DFT results

formula	space group	functional	result
ZrPt<sub>2</sub>Ag	I4/mmm	hybrid DFT (HSE06)	unit-cell volume 133.6 Å³; number of atoms in the cell 8
Sc<sub>2</sub>OsCd	P4/mmm	r²SCAN+rVV10	cell volume 75.84 Å³; number of atoms in the cell 4; volume per atom 18.96 Å³
Y3Ni2Si3	Cmcm	DFT (r2SCAN)	unit cell volume 583.0 Å³; number of atoms in the cell 32
ZrTi2InC	P4/mmm	r²SCAN+SOC	unit-cell volume 82.50 Å³; number of atoms in the cell 5; volume per atom 16.50 Å³
Ta<sub>7</sub>Si<sub>5</sub>As<sub>6</sub>Se	P-4m2	DFT (r2SCAN)	unit-cell volume (38 atoms) 622.8 Å³
Mo-Ir-Ag-Al compound Mo3IrAgAl3	No. 156	r²SCAN+rVV10	volume of the unit cell 130.4 Å³; number of formula units Z 1; volume per atom 16.30 Å³
In<sub>3</sub>P<sub>2</sub>Sb	P3m1	DFT (PBE)	unit cell volume 177.7 Å³; number of formula units Z 1; volume per atom 29.62 Å³
Mg<sub>3</sub>Sc<sub>3</sub>Tl<sub>2</sub>	Amm2	DFT (LDA)	unit-cell volume (16 atoms) 339.3 Å³; volume per atom 21.20 Å³
Y<sub>4</sub>NpP<sub>5</sub>	Immm	DFT (r2SCAN)	cell volume (Z = 2) 462.2 Å³; volume per atom 23.11 Å³
PdRhF<sub>6</sub>	P2<sub>1</sub>/c	DFT (r2SCAN)	unit cell volume 200.8 Å³; number of formula units Z 2
h-BN-type MgO	-	SevenNet-l3i5 (machine-learned potential)	unit-cell volume 45.51 Å³; number of formula units Z 2
Ta<sub>3</sub>Si	I-4	DFT (r2SCAN)	conventional cell volume 538.2 Å³; number of formula units Z 8
Rb<sub>3</sub>YU<sub>2</sub>Te<sub>6</sub>	C2/m	r²SCAN+rVV10	unit-cell volume (24 atoms) 920.6 Å³
HfNbC2	P4/mmm	DFT (PBEsol)	cell volume V 46.40 Å³; number of formula units Z 1
BiCuO<sub>2</sub>	P2<sub>1</sub>/m	DFT (r2SCAN)	unit cell volume 129.1 Å³; number of formula units Z 2
RbCuZnS<sub>2</sub>	Cmme	hybrid DFT (HSE06)	cell volume (20 atoms) 480.1 Å³; volume per atom 24.01 Å³
AcBiBr<sub>6</sub>	P-6	r²SCAN+rVV10	unit-cell volume (Z = 1) 251.9 Å³
Fe<sub>5</sub>Co<sub>4</sub>Ni	P4/m	DFT (PBEsol)	volume of the unit cell 109.6 Å³; number of atoms in the cell 10; volume per atom 10.96 Å³
RhS<sub>2</sub>	P4<sub>2</sub>/mnm	DFT (PBEsol)	volume of the unit cell 102.9 Å³; number of atoms in the cell 6
Mg<sub>2</sub>LaHgP<sub>3</sub>	P6<sub>3</sub>/mmc	BEEF-vdW	cell volume (14 atoms) 343.5 Å³
Mn<sub>9</sub>CdZn<sub>2</sub>O<sub>16</sub>	C2	PBE+U	volume of the unit cell (Z = 2) 658.6 Å³; volume per atom 11.76 Å³
TiNbCN	P3m1	r²SCAN+rVV10	unit cell volume 41.55 Å³; number of atoms in the cell 4
BiMn<sub>6</sub>O<sub>8</sub>(PO<sub>4</sub>)	F-43m	r²SCAN+U	volume of the unit cell (80 atoms) 914.4 Å³
ordered In$_{0.5}$Ga$_{0.5}$Al$_4$BiSb$_4$	P3m1, #156	r²SCANh	cell volume 605.6 Å³; number of atoms in the cell 20
Zn3AsBr3	Pm	WC	cell volume V 189.7 Å³; number of formula units Z 1
CsCdAmTe<sub>3</sub>	Cmcm	r²SCAN+rVV10	conventional cell volume 908.2 Å³; number of atoms in the cell 24
rock-salt CaSe	Fm-3m	DFT (PBE)	cell volume V 212.2 Å³; number of atoms in the cell 8; volume per atom 26.53 Å³
BaZnOSe	Cmcm	DFT (r2SCAN)	cell volume 334.7 Å³; number of atoms in the cell 16
PtNiSi	P6<sub>3</sub>/mmc	DFT (PBE)	unit cell volume (6 atoms) 77.05 Å³
La<sub>4</sub>S<sub>7</sub>	I-42m	DFT (r2SCAN)	unit cell volume (Z = 2) 539.2 Å³
Mo3Al5	P4/mmm	revTPSS	volume of the conventional unit cell (8 atoms) 120.3 Å³
Mg<sub>2</sub>Cd<sub>2</sub>HgS<sub>5</sub>	Imm2	MACE-MPA-0 (machine-learned potential)	cell volume V (20 atoms) 502.5 Å³; volume per atom 25.13 Å³